Computed values

formula; space group; method; result
La4C2S; R-3m, rhombohedral; r2SCAN+rVV10; "average QTAIM atomic volume of La 28.2 Å³; average QTAIM atomic volume of C 20.4 Å³; average QTAIM atomic volume of S 26.8 Å³"
C9H6BrClS; P2_1/c, monoclinic; r2SCAN+rVV10; "average QTAIM atomic volume of C 10.2 Å³; average QTAIM atomic volume of H 6.2 Å³; average QTAIM atomic volume of S 24.6 Å³; average QTAIM atomic volume of Br 35.7 Å³; average QTAIM atomic volume of Cl 29.9 Å³"
Sc9In3O2; P-3m1; r2SCAN; "average QTAIM atomic volume of Sc 13.8 Å³; average QTAIM atomic volume of In 38.6 Å³; average QTAIM atomic volume of O 12.6 Å³"
CoPd6Cu3; P2_1/m, monoclinic; r2SCAN; "average QTAIM atomic volume of Co 10.8 Å³; average QTAIM atomic volume of Pd 15.5 Å³; average QTAIM atomic volume of Cu 11.2 Å³"
SrMn5As3; Cmcm, orthorhombic; r2SCAN; "average QTAIM atomic volume of Sr 19.5 Å³; average QTAIM atomic volume of Mn 13.8 Å³; average QTAIM atomic volume of As 25.0 Å³"
TiV6Fe2; C2/m, monoclinic; r2SCAN; "average QTAIM atomic volume of Ti 10.3 Å³; average QTAIM atomic volume of V 12.3 Å³; average QTAIM atomic volume of Fe 15.9 Å³"
CsMnHP3O10; C2, monoclinic; r2SCAN+U; "average QTAIM atomic volume of Cs 38.4 Å³; average QTAIM atomic volume of Mn 7.8 Å³; average QTAIM atomic volume of H 1.1 Å³; average QTAIM atomic volume of P 2.9 Å³; average QTAIM atomic volume of O 16.8 Å³"
BaMn2Ga9; P6/mmm; r2SCAN; "average QTAIM atomic volume of Ba 27.5 Å³; average QTAIM atomic volume of Mn 13.0 Å³; average QTAIM atomic volume of Ga 19.1 Å³"
TiCrMnIr; F-43m, cubic; r2SCAN; "average QTAIM atomic volume of Ti 9.5 Å³; average QTAIM atomic volume of Cr 12.7 Å³; average QTAIM atomic volume of Mn 11.5 Å³; average QTAIM atomic volume of Ir 23.5 Å³"
Cr3MnRh12; P4/mmm; r2SCAN; "average QTAIM atomic volume of Cr 9.6 Å³; average QTAIM atomic volume of Mn 9.9 Å³; average QTAIM atomic volume of Rh 14.9 Å³"
Ag2Cu2AsO6; C2/m, monoclinic; r2SCAN+U; "average QTAIM atomic volume of Ag 18.4 Å³; average QTAIM atomic volume of Cu 9.0 Å³; average QTAIM atomic volume of As 6.0 Å³; average QTAIM atomic volume of O 11.8 Å³"
V5MnRu2; I4/mmm, tetragonal; r2SCAN; "average QTAIM atomic volume of V 10.7 Å³; average QTAIM atomic volume of Mn 14.6 Å³; average QTAIM atomic volume of Ru 17.9 Å³"